{"formula": "silver manganese tin telluride (Ag2MnSnTe4)", "sg": "I-42m", "xc": "r²SCAN+rVV10", "shortest Mn–Te bond length [Å]": 2.74, "shortest Ag–Te bond length [Å]": 2.76, "shortest Sn–Te bond length [Å]": 2.79}
{"formula": "BaRh5P2", "sg": "Immm", "xc": "r²SCAN", "shortest Rh–P bond length [Å]": 2.27, "shortest Ba–Rh bond length [Å]": 3.25}
{"formula": "intermetallic Mg2Pd3Zn", "sg": "P4/mmm", "xc": "r²SCAN", "shortest Pd–Zn bond length [Å]": 2.63, "shortest Mg–Pd bond length [Å]": 2.74}
{"formula": "BiSe2 (bismuth diselenide)", "sg": "C2/m", "xc": "r²SCAN+rVV10", "Se–Se nearest-neighbor distance [Å]": 2.36, "shortest Bi–Se bond length [Å]": 2.68}
{"formula": "K6Br5Cl", "sg": "C2/m", "xc": "r²SCAN+rVV10", "shortest K–Cl bond length [Å]": 3.18, "shortest K–Br bond length [Å]": 3.24}
{"formula": "titanium nickel silicide (TiNi5Si)", "sg": "P4/mmm", "xc": "r²SCAN", "shortest Ni–Si bond length [Å]": 2.27, "Ni–Ni nearest-neighbor distance [Å]": 2.52, "shortest Ti–Ni bond length [Å]": 2.52}
{"formula": "TlS2Cl4", "sg": "P1", "xc": "r²SCAN+rVV10", "S–S nearest-neighbor distance [Å]": 1.92, "shortest S–Cl bond length [Å]": 2.06, "shortest Tl–Cl bond length [Å]": 2.45}
{"formula": "intermetallic LaCoGa2", "sg": "Cmcm", "xc": "r²SCAN", "shortest Co–Ga bond length [Å]": 2.50, "shortest La–Co bond length [Å]": 2.60}
{"formula": "strontium iridium oxide (Sr6Ir5O15)", "sg": "R32", "xc": "r²SCAN", "shortest Ir–O bond length [Å]": 2.01, "shortest Sr–O bond length [Å]": 2.47}
{"formula": "lanthanum palladium zinc silicide (La2Pd3ZnSi4)", "sg": "P-4m2", "xc": "r²SCAN", "shortest Pd–Si bond length [Å]": 2.45, "shortest Zn–Si bond length [Å]": 2.53, "shortest La–Si bond length [Å]": 3.24}
{"formula": "intermetallic La4Sn3", "sg": "I-43d", "xc": "r²SCAN", "shortest La–Sn bond length [Å]": 3.26}
{"formula": "C10H12F6FeN4O6S2", "sg": "P-1", "xc": "r²SCAN+rVV10", "shortest C–H bond length [Å]": 1.09, "shortest C–N bond length [Å]": 1.15, "shortest C–F bond length [Å]": 1.33, "shortest O–S bond length [Å]": 1.44, "shortest Fe–O bond length [Å]": 2.08}
{"formula": "intermetallic Mn3Rh4Ga", "sg": "I4/mmm", "xc": "r²SCAN", "shortest Mn–Rh bond length [Å]": 2.60, "shortest Rh–Ga bond length [Å]": 2.60}
{"formula": "intermetallic Ba3Sr2In4", "sg": "P-3m1", "xc": "r²SCAN", "In–In nearest-neighbor distance [Å]": 3.22, "shortest Sr–In bond length [Å]": 3.44, "shortest Ba–In bond length [Å]": 3.49}
{"formula": "strontium copper germanide (Sr3CuGe2)", "sg": "Pnma", "xc": "r²SCAN", "shortest Cu–Ge bond length [Å]": 2.54, "shortest Sr–Cu bond length [Å]": 3.11}
{"formula": "sodium cobalt oxide (Na2Co3O6)", "sg": "C2/m", "xc": "r²SCAN+U", "shortest Co–O bond length [Å]": 1.88, "shortest Na–O bond length [Å]": 2.34}
{"formula": "potassium sodium calcium iodide (K2NaCaI5)", "sg": "Cmc2_1", "xc": "r²SCAN+rVV10", "shortest Na–I bond length [Å]": 2.95, "shortest Ca–I bond length [Å]": 3.08, "shortest K–I bond length [Å]": 3.43}
{"formula": "rubidium lithium chromium bromide (Rb3LiCr2Br9)", "sg": "P-3m1", "xc": "r²SCAN+U+rVV10", "shortest Cr–Br bond length [Å]": 2.53, "shortest Li–Br bond length [Å]": 2.68, "shortest Rb–Br bond length [Å]": 3.66}
{"formula": "Y2NiSi", "sg": "P21/m", "xc": "r²SCAN", "shortest Ni–Si bond length [Å]": 2.48, "shortest Y–Ni bond length [Å]": 2.88}
{"formula": "thallium calcium lanthanum chloride (TlCaLaCl6)", "sg": "P-31c", "xc": "r²SCAN+rVV10", "shortest Ca–Cl bond length [Å]": 2.73, "shortest La–Cl bond length [Å]": 2.79, "shortest Tl–Cl bond length [Å]": 3.17}
{"formula": "rubidium rhodium oxide (Rb5Rh2O6)", "sg": "C2/c", "xc": "r²SCAN", "shortest Rh–O bond length [Å]": 1.87, "shortest Rb–O bond length [Å]": 2.73}
{"formula": "HfMnPt2", "sg": "P4/mmm", "xc": "r²SCAN", "shortest Hf–Pt bond length [Å]": 2.81, "shortest Mn–Pt bond length [Å]": 2.81}
{"formula": "SrMnFeC2", "sg": "I-4m2", "xc": "r²SCAN", "shortest Fe–C bond length [Å]": 1.96, "shortest Mn–C bond length [Å]": 1.96, "shortest Sr–C bond length [Å]": 3.14}
{"formula": "intermetallic SrY2Ir2", "sg": "I4/mmm", "xc": "r²SCAN", "Ir–Ir nearest-neighbor distance [Å]": 2.55, "shortest Y–Ir bond length [Å]": 2.87, "shortest Sr–Ir bond length [Å]": 3.54}
{"formula": "Pu2AsI2", "sg": "P-3m1", "xc": "r²SCAN+rVV10", "shortest Pu–As bond length [Å]": 2.93, "shortest Pu–I bond length [Å]": 3.19}
{"formula": "PbNpBr6", "sg": "C2/m", "xc": "r²SCAN+rVV10", "shortest Np–Br bond length [Å]": 2.75, "shortest Pb–Br bond length [Å]": 3.00}
{"formula": "La2Pd4Sn3Ge", "sg": "P-4m2", "xc": "r²SCAN", "shortest Pd–Ge bond length [Å]": 2.62, "shortest Pd–Sn bond length [Å]": 2.62, "shortest La–Sn bond length [Å]": 3.44}
{"formula": "rubidium cadmium chloride (Rb4CdCl6)", "sg": "R-3c", "xc": "r²SCAN+rVV10", "shortest Cd–Cl bond length [Å]": 2.66, "shortest Rb–Cl bond length [Å]": 3.19}
{"formula": "NaNi4P3", "sg": "P4/mmm", "xc": "r²SCAN", "shortest Ni–P bond length [Å]": 2.22, "shortest Na–P bond length [Å]": 2.90}
{"formula": "lithium chromium oxide (Li3Cr2O5)", "sg": "P-1", "xc": "r²SCAN+U", "shortest Cr–O bond length [Å]": 1.85, "shortest Li–O bond length [Å]": 2.03}
{"formula": "lithium erbium yttrium selenide (Li4ErY3Se8)", "sg": "R-3m", "xc": "r²SCAN", "shortest Er–Se bond length [Å]": 2.84, "shortest Li–Se bond length [Å]": 2.84, "shortest Y–Se bond length [Å]": 2.85}
{"formula": "K2IF7", "sg": "C2/c", "xc": "r²SCAN", "shortest I–F bond length [Å]": 2.02, "shortest K–F bond length [Å]": 2.62}